Stillinger-Weber (force field) predicts that wurtzite cadmium selenide [No. 186] has a conventional cell volume of 110.7 Å³, a number of atoms in the cell of 4 and a volume per atom of 27.68 Å³.

r2SCAN meta-GGA gives Pt$_4$CsGe$_4$ [No. 87] a conventional cell volume (Z = 2) of 370.6 Å³.